Simulation summary

formula & symmetry & case & functional & remark & result & experiment \\
\hline
rhombohedral NaSbTe$_{2}$ & R$\bar{3}$m, no. 166 & - & r²SCAN+rVV10 & - & heat of formation -0.53 eV atom⁻¹ & - \\
HoAuGe & P63mc & - & GGA-PBE & - & D$_{calc}$ 11.48 g/cm3; E$_{compound}$ − E$_{competing}$ phases -77 meV/atom; density of states at the Fermi level 0.14 per eV per atom & - \\
orthorhombic ordered W$_{0.4}$Mo$_{0.6}$ & Fmmm, no. 69 & - & r²SCAN & - & lowest q = 0 optical phonon frequency ν$_{opt}$ (minus sign if imaginary) 87.94 cm⁻¹ & - \\
orthorhombic PbVOF$_{5}$ & Ima2, no. 46 & - & GGA-PBE & - & calculated bandgap 1.47 eV & - \\
Ba2Pd6Cd11 & R-3m & - & r²SCAN & - & D$_{calc}$ 8.86 g/cm3; cohesive energy E$_{c}$ 2.52 eV atom⁻¹; density of states at the Fermi level 0.42 per eV per atom & - \\
platinum diselenide & - & nanosheet, two layers, parallel, Se over a deeper Se & PBE+D3(BJ) & - & adhesion energy between the two layers 0.569 J/m^2 & - \\
tetragonal Hf$_{5}$Co$_{4}$Te$_{2}$ & I4/mmm, no. 139 & - & r²SCAN+rVV10 & - & volume 18.8 Å³/atom & - \\
C15 CaAl$_{2}$ & Fd$\bar{3}$m, no. 227 & - & r²SCAN & - & D$_{calc}$ 2.46 g/cm3; cohesive energy E$_{c}$ 3.45 eV atom⁻¹; density of states at the Fermi level 0.408 per eV per atom & density 2.405 g/cm³ (X-ray density) \\
CaZn2N2 & P-3m1 & temperature: 300 & self-consistent phonons (a learned potential corrected by r²SCAN, on DFT's structure as the potential relaxed it when warm) & - & SCPH lowest static phonon frequency of the superlattice at room temperature with an interatomic potential corrected to the r2SCAN level 53 cm⁻¹; static ω of the softest cell-doubling phonon (T = 300 K, SCPH, r²SCAN-corrected ML potential) 90 cm⁻¹; static ω(Γ) of the lowest optical branch at room temperature (SCPH, ML potential corrected to r2SCAN) 151 cm⁻¹; σ^A (300 K, SCPH, r²SCAN-corrected ML potential) 0.24; SCPH atomic volume at room temperature using an r2SCAN-corrected potential 12.43 Å³/atom; vibrational contribution to the free energy at room temperature by SCPH with an interatomic potential corrected to the r2SCAN level 22.1 meV/atom & - \\
tetragonal potassium azide & I4/mcm, no. 140 & - & r²SCAN & - & D$_{calc}$ 2.06 g/cm3; E$_{compound}$ − E$_{competing}$ phases -36 meV/atom; cohesive energy E$_{c}$ 4.00 eV atom⁻¹ & density 2.04 g/cm³ (293 K) \\
tetragonal SrAu$_{2}$As$_{2}$ & P4/nmm, no. 129 & (100) surface, 6.8 Å film & GGA-PBEsol & - & mean nearest-neighbour distance 2.698 Å; separation of the film's two opposite outermost atomic planes 5.001 Å; minimum nearest-neighbour distance 2.509 Å & - \\
cubic ordered K$_{1.75}$Li$_{0.25}$S & P$\bar{4}$3m, no. 215 & - & LDA & doubtful: the cell and its end members may not have kept one structure & energy relative to the composition-weighted average of Li$_{2}$S and K$_{2}$S in their Fm$\bar{3}$m forms 71.26 meV/atom & - \\